{"formula": "Ca3VCl8", "sg": "R-3m", "xc": "r2SCAN+U+rVV10", "unit cell volume (hexagonal axes) [Å³]": 935.6, "number of atoms in the cell": 36}
{"formula": "CuGeSbTe", "sg": "R3m", "xc": "PET-OMAD-S (machine-learned potential)", "unit cell volume (hexagonal axes) [Å³]": 322.7, "number of formula units Z": 3}
{"formula": "HgAgCuSiTe₄", "sg": "#82", "xc": "vdW-DF-cx", "unit cell volume (16 atoms) [Å³]": 468.4, "volume per atom [Å³]": 29.28}
{"formula": "Zn₂Au₃Fe", "sg": "#164", "xc": "GGA-PBE", "unit cell volume [Å³]": 95.40, "number of atoms in the cell": 6}
{"formula": "FeCu3Si6N6", "sg": "P-31m", "xc": "GGA-PBEsol", "unit cell volume (Z = 1) [Å³]": 300.3}
{"formula": "IrRuY", "sg": "#74", "xc": "r²SCAN", "unit cell volume (12 atoms) [Å³]": 212.8}
{"formula": "Ni₂Hg₃Se₂F₆", "sg": "#164", "xc": "r²SCAN", "unit cell volume [Å³]": 237.9, "number of formula units Z": 1, "volume per atom [Å³]": 18.30}
{"formula": "TaNbSb2O10", "sg": "Pm", "xc": "GGA-PBEsol", "unit cell volume [Å³]": 192.6, "number of formula units Z": 1}
{"formula": "Zr₃SSe₅", "sg": "#156", "xc": "GFN1-xTB (tight binding)", "remark": "doubtful: it relaxed to a cell whose proportions differ from the given one's by over 8%", "unit cell volume [Å³]": 215.7, "number of atoms in the cell": 9, "volume per atom [Å³]": 23.96}
{"formula": "InB₇N₈", "sg": "#25", "xc": "DFT-LDA", "unit cell volume (Z = 1) [Å³]": 159.8}
{"formula": "NH₄SnF₃", "sg": "#8", "xc": "HSE06+D3", "unit cell volume (Z = 2) [Å³]": 214.4, "volume per atom [Å³]": 11.91}
{"formula": "alpha-LaS₂", "sg": "#14", "xc": "r²SCAN", "unit cell volume [Å³]": 279.6, "number of formula units Z": 4, "volume per atom [Å³]": 23.30}